With r2SCAN, quasi-harmonic to first order, we obtain for Sr2TiNbO6 (I4/m, tetragonal) an α_V/3 at room temperature (r2SCAN) of 9.5 ppm/K, a r2SCAN average linear TEC in the range 300–1000 K of 10.8 ppm/K and a mode-averaged Grüneisen parameter at room temperature calculated with the r²SCAN functional of 1.86.
Calculations on wurtzite BeO with r2SCAN, quasi-harmonic to first order yield an α_V/3 at room temperature (r2SCAN) of 4.7 ppm/K, a r2SCAN average linear TEC in the range 300–1000 K of 8.1 ppm/K and a mode-averaged Grüneisen parameter at room temperature calculated with the r²SCAN functional of 1.00. In the lab, BeO (P63mc) shows a linear thermal expansion coefficient of 7.6 10⁻⁶/K (ceramic, 298 to 773 K, 97% dense) and a Grüneisen parameter of 1.19 (298 K).
Calculations on Y2Co3Al9 (Cmcm) with r2SCAN, quasi-harmonic to first order yield an α_V/3 at room temperature (r2SCAN) of 10.0 ppm/K, a r2SCAN average linear TEC in the range 300–1000 K of 10.9 ppm/K, a mode-averaged Grüneisen parameter at room temperature calculated with the r²SCAN functional of 1.46 and a (∂P/∂T)_V at room temperature (r2SCAN) of 3.47 MPa/K.
With r2SCAN, quasi-harmonic to first order, we obtain for KMgBO3 (P213, cubic) an α_V/3 at room temperature (r2SCAN) of 17.1 ppm/K, a r2SCAN average linear TEC in the range 300–1000 K of 19.0 ppm/K, a mode-averaged Grüneisen parameter at room temperature calculated with the r²SCAN functional of 1.41 and a (∂P/∂T)_V at room temperature (r2SCAN) of 3.04 MPa/K.